Formula	Space group	Method	Result
tetragonal Ba$_{2}$Hf$_{2}$N$_{3}$F$_{3}$	P-4m2	PBE	cell volume (10 atoms) 159.2 Å³
tetragonal TaRu$_{2}$Sb	P4/mmm	PET-MAD-S 1.6 (machine-learned potential)	cell volume 64.24 Å³; number of atoms in the cell 4
KFeSb2O5	C2	r2SCAN+U	cell volume (72 atoms) 1482 Å³
monoclinic MnGeCl$_{4}$	C2/m	LDA	cell volume 264.8 Å³; number of atoms in the cell 12; volume per atom 22.06 Å³
IrMoO5	Amm2	PBE	cell volume 185.3 Å³; number of formula units Z 2
tetragonal SrTcCoSi$_{2}$	P4/nmm	r2SCAN	cell volume 176.4 Å³; number of formula units Z 2
monoclinic ZnSn	C2/m	SevenNet-l3i5 (machine-learned potential)	cell volume 90.89 Å³; number of atoms in the cell 4
tetragonal PdAg$_{8}$	I4/mmm	LDA	cell volume 284.4 Å³; number of atoms in the cell 18; volume per atom 15.80 Å³
low cristobalite (SiO$_{2}$)	-	PBE	cell volume 162.3 Å³; number of atoms in the cell 12
monoclinic Hf$_{3}$NbN$_{4}$	P2/m	PET-MAD-S 1.6 (machine-learned potential)	cell volume 91.63 Å³; number of atoms in the cell 8; volume per atom 11.45 Å³
C14 TiCr$_{2}$	-	HSE06+D3	cell volume 153.7 Å³; number of formula units Z 4
orthorhombic TaW	Cmm2	PBEsol	cell volume 198.4 Å³; number of atoms in the cell 12